DFT results

- tetragonal SrPt2Cd4 (P42/mnm): r2SCAN meta-GGA interband ε_2 at 0.5 eV 35, interband ε_2 at 0.75 eV 34, interband ε_2 at 1 eV 30, interband ε_2 at 1.25 eV 19, interband ε_2 at 1.5 eV 21, interband ε_2 at 2 eV 14
- cubic ScMgZrAl (F-43m): r2SCAN meta-GGA interband ε_2 at 0.5 eV 45, interband ε_2 at 0.75 eV 35, interband ε_2 at 1 eV 36, interband ε_2 at 1.25 eV 30, interband ε_2 at 1.5 eV 28, interband ε_2 at 2 eV 18
- HfNb2Mo (Immm): r2SCAN meta-GGA interband ε_2 at 3 eV 19, interband ε_2 at 5 eV 15
- orthorhombic Ti4AgN2 (Cmcm): r2SCAN meta-GGA interband ε_2 at 3 eV 13, interband ε_2 at 5 eV 7.3
- orthorhombic Sr2Au3Al (Pmm2): r2SCAN meta-GGA interband ε_2 at 0.5 eV 73, interband ε_2 at 0.75 eV 44, interband ε_2 at 1 eV 27, interband ε_2 at 1.25 eV 21, interband ε_2 at 1.5 eV 13, interband ε_2 at 2 eV 6.7
- Y5IrPd4 (P4/mmm): r2SCAN meta-GGA interband ε_2 at 3 eV 6.2, interband ε_2 at 5 eV 10
- Tm3Ni6Ga2 (Im-3m): r2SCAN meta-GGA interband ε_2 at 0.5 eV 88, interband ε_2 at 0.75 eV 68, interband ε_2 at 1 eV 35, interband ε_2 at 1.25 eV 25, interband ε_2 at 1.5 eV 27, interband ε_2 at 2 eV 27
- Ag5As (Cmmm): r2SCAN meta-GGA interband ε_2 at 0.5 eV 56, interband ε_2 at 0.75 eV 47, interband ε_2 at 1 eV 32, interband ε_2 at 1.25 eV 29, interband ε_2 at 1.5 eV 24, interband ε_2 at 2 eV 14
- orthorhombic NbWSi (Pnma): r2SCAN meta-GGA interband ε_2 at 0.5 eV 98, interband ε_2 at 0.75 eV 61, interband ε_2 at 1 eV 40, interband ε_2 at 1.25 eV 26, interband ε_2 at 1.5 eV 24, interband ε_2 at 2 eV 22
- C15 CaIr2 (Fd-3m): r2SCAN meta-GGA interband ε_2 at 0.5 eV 51, interband ε_2 at 0.75 eV 46, interband ε_2 at 1 eV 36, interband ε_2 at 1.25 eV 37, interband ε_2 at 1.5 eV 67, interband ε_2 at 2 eV 36
- monoclinic YPdSi3 (P2/m): r2SCAN meta-GGA interband ε_2 at 3 eV 16, interband ε_2 at 5 eV 9.7
- orthorhombic HfNi2Pt (Cmcm): r2SCAN meta-GGA interband ε_2 at 0.5 eV 24, interband ε_2 at 0.75 eV 25, interband ε_2 at 1 eV 27, interband ε_2 at 1.25 eV 42, interband ε_2 at 1.5 eV 40, interband ε_2 at 2 eV 31
- tetragonal MgAgGa2 (I4/mmm): r2SCAN meta-GGA interband ε_2 at 0.5 eV 172, interband ε_2 at 0.75 eV 87, interband ε_2 at 1 eV 59, interband ε_2 at 1.25 eV 45, interband ε_2 at 1.5 eV 41, interband ε_2 at 2 eV 22
- orthorhombic CaY2Zn4Si4 (Immm): r2SCAN meta-GGA interband ε_2 at 3 eV 17, interband ε_2 at 5 eV 9.1
- monoclinic CaCu2 (C2/m): r2SCAN meta-GGA interband ε_2 at 0.5 eV 74, interband ε_2 at 0.75 eV 39, interband ε_2 at 1 eV 29, interband ε_2 at 1.25 eV 17, interband ε_2 at 1.5 eV 9.6, interband ε_2 at 2 eV 7.1
- orthorhombic MoRu3 (Pmmn): r2SCAN meta-GGA interband ε_2 at 0.5 eV 110, interband ε_2 at 0.75 eV 64, interband ε_2 at 1 eV 54, interband ε_2 at 1.25 eV 48, interband ε_2 at 1.5 eV 46, interband ε_2 at 2 eV 40
- YMgAu2 (P4/mmm): r2SCAN meta-GGA interband ε_2 at 0.5 eV 51, interband ε_2 at 0.75 eV 48, interband ε_2 at 1 eV 28, interband ε_2 at 1.25 eV 19, interband ε_2 at 1.5 eV 18, interband ε_2 at 2 eV 8.6
- monoclinic Sc4Sb2AsS (P2/m): r2SCAN meta-GGA interband ε_2 at 3 eV 12, interband ε_2 at 5 eV 8.1
- PdAu6Zn8 (R-3): r2SCAN meta-GGA interband ε_2 at 0.5 eV 141, interband ε_2 at 0.75 eV 61, interband ε_2 at 1 eV 34, interband ε_2 at 1.25 eV 25, interband ε_2 at 1.5 eV 21, interband ε_2 at 2 eV 12
- NiPd3Cu4 (P4/mmm): r2SCAN meta-GGA interband ε_2 at 3 eV 10, interband ε_2 at 5 eV 5.7
- Lu3Ir3Ga8 (Immm): r2SCAN meta-GGA interband ε_2 at 0.5 eV 59, interband ε_2 at 0.75 eV 33, interband ε_2 at 1 eV 35, interband ε_2 at 1.25 eV 27, interband ε_2 at 1.5 eV 19, interband ε_2 at 2 eV 19
- La4RhSb (C2/c): r2SCAN meta-GGA interband ε_2 at 0.5 eV 71, interband ε_2 at 0.75 eV 54, interband ε_2 at 1 eV 40, interband ε_2 at 1.25 eV 29, interband ε_2 at 1.5 eV 22, interband ε_2 at 2 eV 15
- tetragonal MnFe (P4/nmm): r2SCAN meta-GGA interband ε_2 at 0.5 eV 76, interband ε_2 at 0.75 eV 88, interband ε_2 at 1 eV 66, interband ε_2 at 1.25 eV 40, interband ε_2 at 1.5 eV 25, interband ε_2 at 2 eV 20
- tetragonal CaPt4Ga2 (P42/mnm): r2SCAN meta-GGA interband ε_2 at 0.5 eV 32, interband ε_2 at 0.75 eV 20, interband ε_2 at 1 eV 19, interband ε_2 at 1.25 eV 22, interband ε_2 at 1.5 eV 19, interband ε_2 at 2 eV 20
- tetragonal Ni2FeGa (P4/mmm): r2SCAN meta-GGA interband ε_2 at 0.5 eV 50, interband ε_2 at 0.75 eV 51, interband ε_2 at 1 eV 38, interband ε_2 at 1.25 eV 22, interband ε_2 at 1.5 eV 20, interband ε_2 at 2 eV 23
- tetragonal BaSrBiO4 (I4mm): r2SCAN meta-GGA interband ε_2 at 3 eV 1.5, interband ε_2 at 5 eV 3.6
- rhombohedral ThTiPt4Al2 (R-3m): r2SCAN meta-GGA interband ε_2 at 3 eV 12, interband ε_2 at 5 eV 12